{"compound": "AgNaK₄Cl₆", "space_group": "#65", "method": "PBE", "cell volume V (Z = 2) [Å³]": 701.3}
{"compound": "Pd₂Nb₃", "space_group": "#139", "method": "PBEsol+SOC", "cell volume V (10 atoms) [Å³]": 161.4}
{"compound": "GaBa₃O", "space_group": "#221", "method": "TPSS", "cell volume V [Å³]": 159.1, "number of atoms in the cell": 5}
{"compound": "NpCe₂Tl₃Se₆", "space_group": "#12", "method": "r2SCAN+rVV10", "cell volume V [Å³]": 736.6, "number of formula units Z": 2}
{"compound": "AlIn₃N₃P", "space_group": "#156", "method": "PBEsol", "cell volume V [Å³]": 129.8, "number of atoms in the cell": 8}
{"compound": "CdZn3SeTe3", "space_group": "Pmm2", "method": "PBEsol", "cell volume V [Å³]": 223.7, "number of formula units Z": 1, "volume per atom [Å³]": 27.97}
{"compound": "W4Nb", "space_group": "I4/mmm", "method": "PBE", "cell volume V (Z = 2) [Å³]": 164.8}
{"compound": "Sc₂Zn₃O₆", "space_group": "#160", "method": "r2SCAN+rVV10", "cell volume V (hexagonal axes) [Å³]": 397.5, "number of formula units Z": 3}
{"compound": "Ga₆SbAs₅", "space_group": "#8", "method": "PBEsol", "cell volume V [Å³]": 572.8, "number of formula units Z": 2, "volume per atom [Å³]": 23.87}
{"compound": "NiPdScCd", "space_group": "#216", "method": "HSE06", "cell volume V [Å³]": 262.7, "number of atoms in the cell": 16}
{"compound": "HgH₂PO₄", "space_group": "#14", "method": "HSE06+D3", "cell volume V [Å³]": 408.3, "number of atoms in the cell": 32}
{"compound": "Sn₂LiAs₂", "space_group": "#166", "method": "MS2", "cell volume V (hexagonal axes) [Å³]": 350.4, "number of formula units Z": 3}